Computed values

| Formula | Symmetry | Functional | Remark | Result |
|---|---|---|---|---|
| magnesium zinc selenide (MgZn<sub>4</sub>Se<sub>5</sub>) | I-4, tetragonal | r2SCAN+rVV10 | - | unit cell volume 462.6 Å³; number of atoms in the cell 20; volume per atom 23.13 Å³ |
| Ge<sub>2</sub>SnC<sub>2</sub> | C2/m, monoclinic | PET-OMAD-S (machine-learned potential) | doubtful: it relaxed to a cell whose proportions differ from the given one's by over 8% | cell volume 295.1 Å³; number of formula units Z 4 |
| GeSiP<sub>2</sub> | Cm, monoclinic | MACE-MPA-0+D3(BJ) (machine-learned potential) | - | cell volume V 480.8 Å³; number of formula units Z 6 |
| gadolinium tantalum oxide (GdTa<sub>3</sub>O<sub>9</sub>) | P2<sub>1</sub>/m, monoclinic | r²SCAN | - | volume of the unit cell (26 atoms) 326.8 Å³ |
| silver indium selenide | C2/m, monoclinic | r²SCAN | - | unit cell volume 180.6 Å³; number of formula units Z 2 |
| barium iron oxide (Ba<sub>3</sub>Fe<sub>3</sub>O<sub>8</sub>) | P-3m1, trigonal | r²SCAN | - | unit cell volume (14 atoms) 208.5 Å³ |
| BaO | P63/mmc | r²SCAN | - | unit cell volume 99.48 Å³; number of atoms in the cell 4; volume per atom 24.87 Å³ |
| molybdenum borocarbide | Cmcm, orthorhombic | r²SCAN | - | volume of the unit cell 165.3 Å³; number of atoms in the cell 16 |
| ruthenium palladium germanide (RuPdGe<sub>2</sub>) | P2<sub>1</sub>, monoclinic | PET-OMat-S (machine-learned potential) | - | cell volume (Z = 2) 120.0 Å³ |
| nickel tantalum oxide (Ni<sub>2</sub>Ta<sub>4</sub>O<sub>11</sub>) | P1, triclinic | PBE | - | unit cell volume 213.9 Å³; number of atoms in the cell 17 |
| Ba<sub>5</sub>Se<sub>4</sub>Te | Immm, orthorhombic | HSE06 | - | cell volume (20 atoms) 758.9 Å³ |
| calcium dysprosium uranium nitride (Ca<sub>3</sub>Dy<sub>2</sub>UN<sub>6</sub>) | C2/m, monoclinic | r²SCAN | - | conventional cell volume (Z = 2) 353.8 Å³ |
| rocksalt hafnium nitride | Fm-3m, cubic | optB86b-vdW | - | conventional cell volume (8 atoms) 92.09 Å³; volume per atom 11.51 Å³ |
| lithium stannate | Cmmm, orthorhombic | LDA | - | unit cell volume (Z = 2) 124.0 Å³ |
| Y5Co3 | I4/mcm | r²SCAN | - | unit-cell volume 737.6 Å³; number of atoms in the cell 32 |
| zincblende mercury telluride | - | RPBE | - | cell volume V 305.0 Å³; number of formula units Z 4; volume per atom 38.12 Å³ |